First-principles data

formula, symmetry, functional, result
PdNi2, No. 139, DFT (r2SCAN), interband ε2 (0.5 eV) 90; interband ε2 (0.75 eV) 58; interband ε2 (1 eV) 39; interband ε2 (1.25 eV) 36; interband ε2 (1.5 eV) 32; interband ε2 (2 eV) 15
Ga3NiY2, No. 8, DFT (r2SCAN), interband ε2 (0.5 eV) 43; interband ε2 (0.75 eV) 43; interband ε2 (1 eV) 28; interband ε2 (1.25 eV) 26; interband ε2 (1.5 eV) 23; interband ε2 (2 eV) 18
Ba6In2O, Fm-3m, DFT (r2SCAN), interband ε2 (0.5 eV) 27; interband ε2 (0.75 eV) 23; interband ε2 (1 eV) 19; interband ε2 (1.25 eV) 17; interband ε2 (1.5 eV) 15; interband ε2 (2 eV) 10
CaAu10In, Pmmm, DFT (r2SCAN), interband ε2 (0.5 eV) 117; interband ε2 (0.75 eV) 62; interband ε2 (1 eV) 35; interband ε2 (1.25 eV) 21; interband ε2 (1.5 eV) 15; interband ε2 (2 eV) 12
Ni2ScGe2, No. 129, DFT (r2SCAN), interband ε2 (0.5 eV) 40; interband ε2 (0.75 eV) 28; interband ε2 (1 eV) 28; interband ε2 (1.25 eV) 19; interband ε2 (1.5 eV) 17; interband ε2 (2 eV) 15
PdRh4Ta5, No. 123, DFT (r2SCAN), interband ε2 (3 eV) 17; interband ε2 (5 eV) 13
InIr2Mg8, No. 8, DFT (r2SCAN), interband ε2 (0.5 eV) 108; interband ε2 (0.75 eV) 62; interband ε2 (1 eV) 42; interband ε2 (1.25 eV) 30; interband ε2 (1.5 eV) 23; interband ε2 (2 eV) 18
Sr2CuAu4Sn3, P-4m2, DFT (r2SCAN), interband ε2 (0.5 eV) 72; interband ε2 (0.75 eV) 30; interband ε2 (1 eV) 18; interband ε2 (1.25 eV) 15; interband ε2 (1.5 eV) 20; interband ε2 (2 eV) 18